Calculations on cubic TaVRe2 (Fm-3m, cubic) with r²SCAN yield a total magnetic moment per formula unit of 0.00 μB.